Crystal; Symmetry; Functional; Figure of merit zT at 900 K and optimal hole doping, with κl scaled from its 300 K value
CsGaP2; Cmme; derived from AMSET without the carriers' screening of phonons (r2SCAN's bands fitted to HSE06's, with spin-orbit coupling), and from the phonons' Boltzmann equation (r2SCAN); 0.93